| crystal | space group | method | result |
|---|---|---|---|
| YMn6Ga2Sn4 | #191 | DFT (r2SCAN) | field gradient Vzz (Y) -1.13 ×10²¹ V/m²; field gradient's asymmetry (Y) 0.00; field gradient Vzz (Mn) -2.72 ×10²¹ V/m²; field gradient's asymmetry (Mn) 0.15; quadrupole coupling size (Mn) 21.7 MHz; highest NQR line (Mn) 6.47 MHz |
| TlCuCr4Se8 | F-43m | DFT (r2SCAN) | field gradient Vzz (Tl) 0.00 ×10²¹ V/m²; field gradient Vzz (Cu) 0.00 ×10²¹ V/m²; field gradient Vzz (Cr) -1.18 ×10²¹ V/m²; field gradient's asymmetry (Cr) 0.00; quadrupole coupling size (Cr) 4.27 MHz; highest NQR line (Cr) 2.13 MHz |
| NaTcH2Cl8 | #12 | r2SCAN+rVV10 | field gradient Vzz (Na) -0.39 ×10²¹ V/m²; field gradient's asymmetry (Na) 0.41; quadrupole coupling size (Na) 0.979 MHz; highest NQR line (Na) 0.503 MHz; field gradient Vzz (Tc) -5.83 ×10²¹ V/m²; field gradient's asymmetry (Tc) 0.27 |
| SrMg3Ag9 | C2/m | DFT (r2SCAN) | field gradient Vzz (Sr) 1.30 ×10²¹ V/m²; field gradient's asymmetry (Sr) 0.94; quadrupole coupling size (Sr) 9.60 MHz; highest NQR line (Sr) 1.48 MHz |